Calculations on TaCo (space group R-3m) with HISS (remark: doubtful: it relaxed to a cell whose proportions differ from the given one's by over 8%) yield a total magnetic moment of 1.87 μB/formula unit.
Calculations on sulvanite-type copper niobium sulfide with r²SCAN+rVV10 yield a total magnetic moment of 0.00 μB/formula unit.
With HSE06, we obtain for alpha-molybdenum trichloride (space group C2/m) a total magnetic moment of 0.00 μB/formula unit.
With r2SCAN, we obtain for NbVO<sub>5</sub> (space group P4/n) a total magnetic moment of 0.00 μB/formula unit.
Calculations on Na<sub>4</sub>Rh<sub>2</sub>As<sub>4</sub>F (space group P4/mnc) with r²SCAN+rVV10 yield a total magnetic moment of 0.00 μB/formula unit.
With rev-vdW-DF2, we obtain for B<sub>2</sub>SeS (space group P3m1) a total magnetic moment of 0.00 μB/formula unit.
With HSE06, we obtain for Tl2MnPdF6 (space group P4/mmm) a total magnetic moment of 0.00 μB/formula unit.
Calculations on Sc<sub>2</sub>TcAg (space group P4/mmm) with r2SCAN yield a total magnetic moment of 0.00 μB/formula unit.